Calculated properties

When Ti₂ZrHfN₄ (R3̄m) is calculated with DFT-PBE, the volume of the conventional unit cell (hexagonal axes) is 259.2 Å³ and the number of formula units Z is 3.
We ran LAK on Sn2Si3Ge5 (I-4m2) and found that its volume of the conventional unit cell (20 atoms) is 505.0 Å³.